First-principles data

Calculations on the ottemannite tin sesquisulfide(100) surface (Sn (out of SnS) termination above S (out of SnS), S, Sn (out of SnS), S (out of SnS) and SnS, from the bulk band edges) with r2SCAN+rVV10 yield a surface EA of 3.98 eV. When Sn2S3 (Pnma) is measured, the surface electron affinity is 3.56 eV (single crystal, 300 K, XPS and IPES).

With r2SCAN+rVV10, we obtain for a Rh(111)/HfO2(210) (polar orthorhombic hafnia structure) stack an interfacial distance of 1.86 Å.

Calculations on LiPdPaS3 (Cmcm) with r2SCAN+rVV10 yield a density-of-states mass md* for holes of 2.9 m_0, a hole effective density of states (Nv) at 300 K of 1.3e+20 cm⁻³ and an energy spacing of the two uppermost valence bands of 0.05 eV.

With r2SCAN, we obtain for WTc2Si (Cm) a cell volume per atom of 14.3 A^3/atom.

Calculations on V3PdCu (I4mm) ((001)-plane biaxial strain: +3%, cell clamped out of plane) with r2SCAN yield a theoretical band gap of 0.00 eV.

With r2SCAN, we obtain for Mg3CaO4 (Pmmm) an E_f of -2.98 eV atom⁻¹.

Calculations on C6H10FNO4 (P-1) with HSE06 yield a theoretical Eg (direct) of 6.18 eV and a theoretical Eg^SOC of 6.16 eV.

Calculations on Na2H2P2O7·6H2O (C2/c) with r2SCAN+rVV10 yield a minimum hydrogen–oxygen bond distance d_min of 0.97 Å, a minimum phosphorus–oxygen bond distance d_min of 1.50 Å and a minimum sodium–oxygen bond distance d_min of 2.31 Å.

Calculations on AgZnVO4 (I-4) (+1.6% biaxial strain parallel to (100)) with SevenNet-0 (machine-learned potential) yield a cell volume per atom of 16.2 A^3/atom.

With HSE06, we obtain for Hf2CoN (Cmcm) an E_f of -0.79 eV atom⁻¹.

Calculations on Sc5Ni4Ge6 (Immm) with r2SCAN yield a real part of the dielectric function at 633 nm of 6.3 and an imaginary permittivity ε″ at 633 nm of 22.

Calculations on Cu6AlSi (Pmm2) with r2SCAN yield a worst-axis ρ0λ of 10.9 ×10⁻¹⁶ Ω m².

Calculations on RbScAu2Sb2 (P-3m1) with HSE06 yield a theoretical band gap of 0.00 eV.

With r2SCAN, we obtain for SnB2O3F2 (P31m) an energy above the convex hull of 0.0 meV atom⁻¹, a cohesive energy Ec of 5.76 eV atom⁻¹, a ρ of 4.46 g cm⁻³ and a formation enthalpy with spin-orbit coupling of -2.513 eV atom⁻¹.

With r2SCAN, we obtain for Zn7O6S (C2) a cell volume per atom of 12.7 A^3/atom.

Calculations on Fr2U3Se8 (C2/m) with r2SCAN+rVV10 yield a total spin moment M_spin with spin–orbit coupling (SOC) of 1.87 μB per formula unit.